First-principles data

- calcium thiosilicate (Ca₂SiS₄) in Pnma, no. 62, P-on-Si substitution (PSi), growth conditions giving the lowest defect formation energy: r2SCAN with HSE06 band edges formation energy with Fermi level in mid gap 0.91 eV
- W₃Co₂Al₃ in P6̄2m, no. 189, +1.2% (112̄0) biaxial strain: HSE calculated band gap 0.00 eV
- Cu₂ZnSiS₄(010)/hexagonal ZnS(101̄0) [4H polytype] junction: r2SCAN+rVV10 work of separation 0.57 J/m², shortest distance across 2.29 Å, interface dipole -0.35 eV
- amorphous As23Sb6Te71: r2SCAN+D3 (remark: a learned potential made the glass) formation energy 0.102 eV/atom
- PrNi₅ in P6/mmm, no. 191: LAK (remark: 4f moments left out) spin moment of Ni 0.71 μB
- Rb₂KNpS₄ in P2/m, no. 10: r2SCAN+rVV10 electron density of states mass 6.6 m_e, effective density of conduction states at 300 K 4.3e+20 per cm³, distance to the next conduction band of its spin 0.02 eV, hole mass 3.6 m_e, hole density of states mass 5.2 m_e, effective density of valence states at 300 K 3e+20 per cm³
- CdZn3O4 in R-3m: r²SCAN lowest optical phonon at the zone centre (negative if imaginary) 81.42 cm⁻¹
- Co₂₀Al₃B₆ in Fm3̄m, no. 225: r²SCAN density 7.83 g/cm³, energy above competing phases 34 meV/atom, cohesive energy 5.11 eV/atom, states at Fermi level 0.86 per eV per atom
- hollandite-type KIr₄O₈ in C2/m, no. 12: HSE calculated band gap 0.00 eV
- Cs₃TaO₂S₂ in Imm2, no. 44, at the lattice parameters of Cs₃VO₂S₂: r²SCAN (remark: doubtful: it relaxed to a cell whose proportions differ from the given one's by over 8%) lowest optical phonon at the zone centre (negative if imaginary) -72.31 cm⁻¹, mean electronic relative permittivity 3.073, long-wavelength refractive index (mean over directions) 1.753
- La4310 (La₄Ni₃O₁₀) in Cmce, no. 64: r2SCAN+rVV10 spin moment of Ni 1.29 μB
- ordered CdS₀.₂Se₀.₈ in I4̄, no. 82: PET-OMAD-S (machine-learned potential) energy of formation -0.58 eV per atom
- BaAu in Pnma, no. 62, neutral vacant Ba site (VBa), Ba-rich regime: r²SCAN unrelaxed formation energy 2.23 eV
- ScHfSn₄ in Amm2, no. 38: r²SCAN states at the Fermi level per eV per atom of its element (Sc 3d) 0.54, states at the Fermi level per eV per atom of its element (Hf 5d) 0.55, states at the Fermi level per eV per atom of its element (Sn 5s) 0.032, states at the Fermi level per eV per atom of its element (Sn 5p) 0.17
- Ba2ZnAgN in P4/mmm: SOGGA (remark: without LO-TO splitting) top optical phonon 644 cm⁻¹
- non-crystalline In₀.₇Sn₀.₁₈W₀.₁₂O₁.₇₇: r2SCAN+rVV10 (remark: a learned potential made the glass; this method failed its lab check; its conductivities tend to be low) Allen-Feldman thermal conductivity (100 K) 0.426 W/(m K), Allen-Feldman thermal conductivity (150 K) 0.561 W/(m K), Allen-Feldman thermal conductivity (200 K) 0.654 W/(m K), Allen-Feldman thermal conductivity (250 K) 0.718 W/(m K), Allen-Feldman thermal conductivity (400 K) 0.817 W/(m K), Allen-Feldman thermal conductivity (500 K) 0.846 W/(m K)
- Gd₃ScO in Pm3̄m, no. 221, +2.4% (001) biaxial strain, out-of-plane dimension fixed: MACE-MPA-0 (machine-learned potential) (remark: not the ground state) energy relative to the unstrained cell 12.56 meV/atom, mean in-plane stress, positive in tension 3.314 GPa
- ordered La₂In₀.₅Ga₀.₅N in P6̄m2, no. 187: LDA density of states within about 0.2 eV of the Fermi level 1.068 states/eV per atom
- La₆WO₁₂ in R3̄, no. 148, vacant W site (VW): HSE transition level above valence band (+3/+2) 0.76 eV, transition level below conduction band (+3/+2) 3.81 eV, transition level above valence band (+2/0) 1.62 eV, transition level below conduction band (+2/0) 2.94 eV, transition level above valence band (0/-2) 1.70 eV, transition level below conduction band (0/-2) 2.87 eV
- SrCaAgAu in Amm2, no. 38: r²SCAN interband ε2 (0.5 eV) 33, interband ε2 (0.75 eV) 41, interband ε2 (1 eV) 25, interband ε2 (1.25 eV) 17, interband ε2 (1.5 eV) 12, interband ε2 (2 eV) 11
- C₁₈H₁₂F₄ in P1̄, no. 2, +2% [010] uniaxial strain: rVV10 (remark: doubtful) mean electron mass 1.44 electron masses
- Sc₂TiVO₆ in R3, no. 146: r2SCAN+U and HSE06 largest longitudinal e 1.09 C/m², largest longitudinal d 4.8 pC/N, largest shear d 4.3 pC/N, size of hydrostatic d 3.5 pC/N, largest longitudinal g 26.7 mV m/N, largest thickness coupling k2 2.6 %
- CrB₄(101)/MnAl(001) junction: r2SCAN+rVV10 work of separation 3.86 J/m², shortest distance across 2.12 Å, contact potential 1.48 eV
- C₈H₁₀N₁₄O₄ in P1̄, no. 2: r2SCAN with spin–orbit coupling valence spin splitting 0.00 meV, valence spin splitting coefficient α 0.00 eV Å, conduction spin splitting 0.00 meV, conduction spin splitting coefficient α 0.00 eV Å